Calculated properties

Q: What does r2SCAN meta-GGA give for NbIr2Pt in P4/mmm?
A: The energy above hull (E_hull) is 69 meV/atom, the crystal binding energy relative to isolated atoms is 7.22 eV atom⁻¹, the DOS at E_F is 0.58 per eV per atom, the band-structure Sommerfeld coefficient γ_band is 5.44 mJ/(mol K²), the density is 18.53 g/cm3 and the spin-orbit-corrected formation energy per atom is -0.620 eV atom⁻¹.

Task: estimate the r2SCAN meta-GGA result for Ba2Sr3In4 in P-3m1.
Answer: energy above hull (E_hull) 64 meV/atom, crystal binding energy relative to isolated atoms 2.58 eV atom⁻¹, DOS at E_F 0.61 per eV per atom, band-structure Sommerfeld coefficient γ_band 12.96 mJ/(mol K²) and density 4.82 g/cm3

Q: What does r2SCAN+rVV10 give for LaPtSb in P3m1?
A: The energy above hull (E_hull) is 14 meV/atom, the crystal binding energy relative to isolated atoms is 5.69 eV atom⁻¹, the DOS at E_F is 0.41 per eV per atom, the band-structure Sommerfeld coefficient γ_band is 2.88 mJ/(mol K²), the density is 9.99 g/cm3 and the spin-orbit-corrected formation energy per atom is -1.290 eV atom⁻¹.

Task: estimate the PBEsol+DMFT result for NbTa3B4 in Pmm2.
Answer: Sommerfeld coefficient γ 3.992 mJ/(mol K²)

Task: estimate the r2SCAN meta-GGA result for TaCo2B2 in Cmc21.
Answer: energy above hull (E_hull) 44 meV/atom, crystal binding energy relative to isolated atoms 6.42 eV atom⁻¹, DOS at E_F 0.67 per eV per atom, band-structure Sommerfeld coefficient γ_band 7.90 mJ/(mol K²), density 11.16 g/cm3 and spin-orbit-corrected formation energy per atom -0.460 eV atom⁻¹

Task: estimate the r2SCAN meta-GGA result for La14AlBi in P4/mmm.
Answer: energy above hull (E_hull) 43 meV/atom, crystal binding energy relative to isolated atoms 4.00 eV atom⁻¹, DOS at E_F 0.92 per eV per atom, band-structure Sommerfeld coefficient γ_band 34.7 mJ/(mol K²), density 6.52 g/cm3 and spin-orbit-corrected formation energy per atom -0.187 eV atom⁻¹

Task: estimate the r2SCAN meta-GGA result for Ti2Si in P-62m.
Answer: constant-volume heat capacity at 50 K 6.3 J/(mol K), constant-volume heat capacity at 100 K 28.5 J/(mol K), constant-volume heat capacity at 200 K 55.2 J/(mol K), constant-volume heat capacity at 298 K 64.8 J/(mol K), constant-volume heat capacity at 600 K 72.0 J/(mol K) and constant-volume heat capacity at 1000 K 73.8 J/(mol K)

Task: estimate the r2SCAN meta-GGA result for La2Pd2Ga3 in C2/m.
Answer: energy above hull (E_hull) 83 meV/atom, crystal binding energy relative to isolated atoms 4.30 eV atom⁻¹, DOS at E_F 0.48 per eV per atom, band-structure Sommerfeld coefficient γ_band 7.98 mJ/(mol K²) and density 7.98 g/cm3

Q: What does r2SCAN meta-GGA give for La2CoRuGe2 in P-4m2?
A: The energy above hull (E_hull) is 66 meV/atom, the crystal binding energy relative to isolated atoms is 5.08 eV atom⁻¹, the DOS at E_F is 0.47 per eV per atom, the band-structure Sommerfeld coefficient γ_band is 6.66 mJ/(mol K²) and the density is 7.57 g/cm3.

Q: What does r2SCAN meta-GGA give for NiCuP in F-43m?
A: The energy above hull (E_hull) is 52 meV/atom, the crystal binding energy relative to isolated atoms is 4.25 eV atom⁻¹, the DOS at E_F is 0.55 per eV per atom, the band-structure Sommerfeld coefficient γ_band is 3.87 mJ/(mol K²) and the density is 6.77 g/cm3.

Q: What does r2SCAN meta-GGA give for ordered Sr0.5Ca0.5O in I41/amd?
A: The constant-volume heat capacity at 50 K is 6.4 J/(mol K), the constant-volume heat capacity at 100 K is 21.2 J/(mol K), the constant-volume heat capacity at 200 K is 37.6 J/(mol K), the constant-volume heat capacity at 298 K is 43.6 J/(mol K), the constant-volume heat capacity at 600 K is 48.2 J/(mol K) and the constant-volume heat capacity at 1000 K is 49.2 J/(mol K).

Q: What does r2SCAN meta-GGA give for FeV3S6 in R-3?
A: The energy above hull (E_hull) is 49 meV/atom, the crystal binding energy relative to isolated atoms is 4.66 eV atom⁻¹, the DOS at E_F is 0.58 per eV per atom, the band-structure Sommerfeld coefficient γ_band is 13.8 mJ/(mol K²) and the density is 3.86 g/cm3.

Q: What does r2SCAN meta-GGA give for SmCuAl in P-62m?
A: The DOS at E_F is 0.63 per eV per atom, the band-structure Sommerfeld coefficient γ_band is 4.47 mJ/(mol K²) and the density is 6.74 g/cm3.

Q: What does PBEsol+DMFT give for NbPtS3Se in Pm?
A: The Sommerfeld coefficient γ is 7.674 mJ/(mol K²).

Q: What does r2SCAN meta-GGA give for ordered In0.5Al0.5N in Pmc21?
A: The equilibrium volume at 300 K is 12.87 Å³/atom, the crystal density (300 K) is 5.48 g/cm3, the bulk modulus without zero-point or thermal effects is 172 GPa, the bulk modulus K at T = 0 K is 168 GPa, the bulk modulus K at T = 300 K is 167 GPa and the C_p(300 K) is 35.0 J/(mol K).

Task: estimate the r2SCAN meta-GGA result for Yb6Cl13 in C2/c.
Answer: energy above hull (E_hull) 0.0 meV/atom, crystal binding energy relative to isolated atoms 4.18 eV atom⁻¹, DOS at E_F 1.08 per eV per atom, band-structure Sommerfeld coefficient γ_band 48.4 mJ/(mol K²), density 5.39 g/cm3 and spin-orbit-corrected formation energy per atom -2.643 eV atom⁻¹
When it is measured, the density is 5.34 g/cm³ (X-ray density).